barium pernitride [C2/c], Zr-for-Ba substitution, x_Zr = 12.5% by r²SCAN → density of states within about 0.4 eV of the Fermi level 0.521 states/eV per atom
C6NbSi5 [P3m1], P-for-C substitution (site 4 of 6), substitution level 1/24 by r²SCAN → density of states within about 0.4 eV of the Fermi level 0.194 states/eV per atom
orthorhombic molybdenum monoboride by PBEsol → density of states within about 0.4 eV of the Fermi level 0.432 states/eV per atom
AgNb3 [P2/m] by PBEsol → density of states within about 0.4 eV of the Fermi level 0.819 states/eV per atom
BaLi [Pm-3m] by r²SCAN → density of states within about 0.4 eV of the Fermi level 1.049 states/eV per atom
CNTaW [Pmm2], Bi-for-Ta substitution, x_Bi = 12.5% by PBE → density of states within about 0.4 eV of the Fermi level 0.177 states/eV per atom
tantalum [Im-3m] by PBEsol → density of states within about 0.4 eV of the Fermi level 1.274 states/eV per atom, shear modulus (Hill average) 68.35 GPa, Young's modulus (Hill average) 184.9 GPa, elastic constant C11 287.2 GPa, elastic constant C12 170.1 GPa, elastic constant C44 75.78 GPa [experiment: shear modulus 68.65 GPa, Young's modulus 185.7 GPa (isotropic), C11 260.23 GPa (cubic, single crystal, 298 K), C12 157 GPa (bcc, single crystal, 300 K, adiabatic), C44 82.5 GPa (single crystal)]
Ba [Im-3m], neutral Ba vacancy, 32-atom cell by PBEsol → density of states within about 0.4 eV of the Fermi level 1.504 states/eV per atom
δ3-molybdenum mononitride, -3% strain applied along the [1-100] axis by r²SCAN (remark: doubtful: the cells may differ in a second way, such as a distortion that only some of them made, so their differences needn't come from the stated change) → density of states within about 0.4 eV of the Fermi level 0.394 states/eV per atom, energy relative to the unstrained cell 12.10 meV/atom, uniaxial stress, positive in tension -15.42 GPa
AgRh3 [Pm-3m] by PBEsol (remark: doubtful) → density of states within about 0.4 eV of the Fermi level 1.593 states/eV per atom, spin polarisation near the Fermi level -6.07 %, largest spin moment on one atom 0.131 μB
Y-123 (Ba2Cu3O7Y), Cl-for-O substitution (site 3 of 4), x_Cl = 14.3% by LDA (remark: doubtful) → density of states within about 0.4 eV of the Fermi level 0.483 states/eV per atom
bcc chromium by SCAN (remark: doubtful) → density of states within about 0.4 eV of the Fermi level 0.637 states/eV per atom
MoS4Ta [P-6m2], neutral H in an interstitial position, simulation box of 24 atoms by LDA → density of states within about 0.4 eV of the Fermi level 0.222 states/eV per atom
C2N2Ta2TiW [P3m1], 1/1 superlattice by PW91 → density of states within about 0.4 eV of the Fermi level 0.402 states/eV per atom
TaTi3Si4 [Pmmm], As substituting for Si (site 1 of 2), 1 in 16 by PBEsol → density of states within about 0.4 eV of the Fermi level 0.593 states/eV per atom
GeFe2O4 [I41/amd], Al substituting for Ge, 1 in 4 by vdW-DF2 → density of states within about 0.4 eV of the Fermi level 0.432 states/eV per atom, spin polarisation near the Fermi level -98.56 %, net spin moment of the cell 33 μB, largest spin moment on one atom 3.612 μB